DFT results

Within GGA-PBE, In2SbP (P-4m2) is found to have a mixing energy relative to InP and InSb in the F-43m structure of 51.71 meV per atom.